Co₄Ni (Immm) / GAM / magnetic moment: 7.70 μB/formula unit